First-principles data

ZnMg2N2 (space group C2/m), at 300 K by DFT (r2SCAN) → lattice thermal conductivity within one 100 nm grain (a) 4.1 W/(m K), lattice thermal conductivity within one 100 nm grain (b) 5.4 W/(m K), lattice thermal conductivity within one 100 nm grain (c) 4.2 W/(m K)